With r2SCAN+rVV10, we obtain for SnAsSe₃ [P6₃mc, #186] a states at the Fermi level per eV per atom of its element (Sn 5s) of 0.56, a states at the Fermi level per eV per atom of its element (Sn 5p) of 0.11, a states at the Fermi level per eV per atom of its element (As 4s) of 0.073, a states at the Fermi level per eV per atom of its element (As 4p) of 0.20 and a states at the Fermi level per eV per atom of its element (Se 4p) of 0.50.
With r2SCAN+U+rVV10, we obtain for KCaMnBr₆ [P-31c, #163] a states at the Fermi level per eV per atom of its element (Ca 3d) of 0.056, a states at the Fermi level per eV per atom of its element (Mn 3d) of 2.05 and a states at the Fermi level per eV per atom of its element (Br 4p) of 1.18.
With r²SCAN, we obtain for Ca₂Ni₄PtGe₃ [P-4m2, #115] a states at the Fermi level per eV per atom of its element (Ca 3d) of 0.38, a states at the Fermi level per eV per atom of its element (Ni 3d) of 0.90, a states at the Fermi level per eV per atom of its element (Pt 5d) of 0.76, a states at the Fermi level per eV per atom of its element (Ge 4s) of 0.059 and a states at the Fermi level per eV per atom of its element (Ge 4p) of 0.56.
Calculations on Sr₂Pt₇In₁₂ [P-6, #174] with r²SCAN yield a states at the Fermi level per eV per atom of its element (Sr 4d) of 0.25, a states at the Fermi level per eV per atom of its element (Pt 5d) of 0.19, a states at the Fermi level per eV per atom of its element (In 5s) of 0.055 and a states at the Fermi level per eV per atom of its element (In 5p) of 0.29.
With r²SCAN, we obtain for Ba₃In₂Al₂ [C2/m, #12] a states at the Fermi level per eV per atom of its element (Ba 5d) of 0.48, a states at the Fermi level per eV per atom of its element (In 5s) of 0.022, a states at the Fermi level per eV per atom of its element (In 5p) of 0.64 and a states at the Fermi level per eV per atom of its element (Al 3p) of 0.36.
Calculations on Mg₃Pd₂Pt₂ [C2/m, #12] with r²SCAN yield a states at the Fermi level per eV per atom of its element (Pd 4d) of 0.18 and a states at the Fermi level per eV per atom of its element (Pt 5d) of 0.36.
With r²SCAN, we obtain for Mg₂In₂Sn₃ [Cmmm, #65] a states at the Fermi level per eV per atom of its element (In 5s) of 0.097, a states at the Fermi level per eV per atom of its element (In 5p) of 0.42, a states at the Fermi level per eV per atom of its element (Sn 5s) of 0.079 and a states at the Fermi level per eV per atom of its element (Sn 5p) of 0.44.
With r²SCAN, we obtain for Ni2CuZn [I4/mmm] a states at the Fermi level per eV per atom of its element (Ni 3d) of 0.76, a states at the Fermi level per eV per atom of its element (Cu 3d) of 0.17 and a states at the Fermi level per eV per atom of its element (Zn 3d) of 0.013.
Calculations on La₂Rh₅Cu₅ [Pmmm, #47] with r²SCAN yield a states at the Fermi level per eV per atom of its element (La 5d) of 0.17, a states at the Fermi level per eV per atom of its element (La 4f) of 0.043, a states at the Fermi level per eV per atom of its element (Rh 4d) of 1.00 and a states at the Fermi level per eV per atom of its element (Cu 3d) of 0.22.
With r²SCAN, we obtain for Nb4FeGe [P4/mcc] a states at the Fermi level per eV per atom of its element (Nb 4d) of 0.85, a states at the Fermi level per eV per atom of its element (Fe 3d) of 0.81, a states at the Fermi level per eV per atom of its element (Ge 4s) of 0.017 and a states at the Fermi level per eV per atom of its element (Ge 4p) of 0.10.
Calculations on Au3Sn4 [C2/m] with r²SCAN yield a states at the Fermi level per eV per atom of its element (Au 5d) of 0.091, a states at the Fermi level per eV per atom of its element (Sn 5s) of 0.087 and a states at the Fermi level per eV per atom of its element (Sn 5p) of 0.38.
With r²SCAN, we obtain for ZrTi₂Ni₉ [R-3m, #166] a states at the Fermi level per eV per atom of its element (Zr 4d) of 0.074, a states at the Fermi level per eV per atom of its element (Ti 3d) of 0.19 and a states at the Fermi level per eV per atom of its element (Ni 3d) of 0.18.
Calculations on Ba₃Pd [Cmcm, #63] with r2SCAN+rVV10 yield a states at the Fermi level per eV per atom of its element (Ba 5d) of 0.68 and a states at the Fermi level per eV per atom of its element (Pd 4d) of 0.071.
With r²SCAN, we obtain for BaRhIrCu [R3m, #160] a states at the Fermi level per eV per atom of its element (Ba 5d) of 0.13, a states at the Fermi level per eV per atom of its element (Rh 4d) of 0.85, a states at the Fermi level per eV per atom of its element (Ir 5d) of 1.06 and a states at the Fermi level per eV per atom of its element (Cu 3d) of 0.19.
With r2SCAN+rVV10, we obtain for La3SbTe2 [Immm] a states at the Fermi level per eV per atom of its element (La 5d) of 0.75, a states at the Fermi level per eV per atom of its element (La 4f) of 0.16, a states at the Fermi level per eV per atom of its element (Sb 5s) of 0.003, a states at the Fermi level per eV per atom of its element (Sb 5p) of 0.085, a states at the Fermi level per eV per atom of its element (Te 5s) of 0.003 and a states at the Fermi level per eV per atom of its element (Te 5p) of 0.063.
Calculations on Ti₈AlGe₂ [C2/m, #12] with r²SCAN yield a states at the Fermi level per eV per atom of its element (Ti 3d) of 0.71, a states at the Fermi level per eV per atom of its element (Al 3p) of 0.13, a states at the Fermi level per eV per atom of its element (Ge 4s) of 0.010 and a states at the Fermi level per eV per atom of its element (Ge 4p) of 0.10.